Calculated properties

r²SCAN+rVV10 gives CdIn4P4Se in I-4 a unit cell volume (Z = 2) of 522.6 Å³.

PBEsol predicts that B4P3As in I-42m has a cell volume V (16 atoms) of 192.5 Å³.

LDA gives BiCuSeO in P4/nmm, tetragonal a cell volume V (Z = 2) of 134.1 Å³ and a volume per atom of 16.76 Å³.

PBE gives ZnHfO3 in R3c a unit cell volume (hexagonal axes, Z = 6) of 352.1 Å³.

PET-MAD-S 1.6 (machine-learned potential) gives BaMg₄Si₃ in P4/mmm, tetragonal a cell volume V of 182.0 Å³ and a number of atoms in the cell of 8.

PBE predicts that YVCoAg in Amm2, orthorhombic has a conventional cell volume of 155.5 Å³, a number of formula units Z of 2 and a volume per atom of 19.43 Å³.

PBEsol gives Ga₂O₃ (gallium oxide) in R3m, rhombohedral a cell volume (hexagonal axes, Z = 3) of 154.2 Å³.

r²SCAN+U predicts that MnO₂ (manganese dioxide) in Pbcn, orthorhombic has a unit-cell volume (Z = 4) of 109.4 Å³ and a volume per atom of 9.120 Å³.

r²SCAN+U predicts that LiMnFeF₆ in P321, trigonal has a conventional cell volume of 302.1 Å³, a number of atoms in the cell of 27 and a volume per atom of 11.19 Å³.

r²SCAN predicts that K4NiSb2S8 in P-1 has a conventional cell volume of 430.7 Å³ and a number of formula units Z of 1.

r²SCAN+rVV10 gives InOI (indium oxyiodide) in Pmmn, orthorhombic a volume of the conventional unit cell (6 atoms) of 144.8 Å³ and a volume per atom of 24.13 Å³.

PBEsol gives Hg₂Ag₃ in C2/m, monoclinic a unit cell volume of 183.0 Å³ and a number of formula units Z of 2.

HSE06 gives BaSrSn in Pnma a volume of the conventional unit cell (12 atoms) of 499.8 Å³.

r²SCAN gives PuGa₃ in P6₃/mmc, hexagonal a unit-cell volume of 155.9 Å³ and a number of formula units Z of 2.

r²SCAN+SOC predicts that MgTaGe in P4/nmm, tetragonal has a unit cell volume of 111.4 Å³, a number of atoms in the cell of 6 and a volume per atom of 18.57 Å³.

r²SCAN predicts that ZrSi₂ (zirconium disilicide) in Cmcm, orthorhombic has a conventional cell volume (Z = 4) of 201.0 Å³.

GFN1-xTB (tight binding) predicts that GaN (gallium nitride) in P6₃/mmc, hexagonal has a volume of the conventional unit cell of 45.19 Å³ and a number of atoms in the cell of 4.

r²SCAN predicts that Cu2B2S3 in C2/m has a unit cell volume (Z = 4) of 425.0 Å³.

r²SCAN predicts that Pt₂MoO₇ in P-1, triclinic has a volume of the conventional unit cell of 220.2 Å³ and a number of atoms in the cell of 20.

PBEsol gives HfTa₂WC₄ in R3m, rhombohedral a unit-cell volume (hexagonal axes, 24 atoms) of 264.8 Å³.

r²SCAN gives GdMg₅Ag₄ in C2/m, monoclinic a conventional cell volume of 806.8 Å³ and a number of atoms in the cell of 40.

r²SCAN+rVV10 gives Hg2SeS in P-4m2 a unit cell volume of 109.0 Å³ and a number of formula units Z of 1.

r²SCAN gives Nb₇Ni₆ in R-3m, rhombohedral a unit cell volume (hexagonal axes) of 557.4 Å³ and a number of formula units Z of 3.

MACE-MPA-0 (machine-learned potential) predicts that K₂UO₄ (potassium uranate) in Cmmm, orthorhombic has a cell volume of 307.2 Å³, a number of atoms in the cell of 14 and a volume per atom of 21.94 Å³.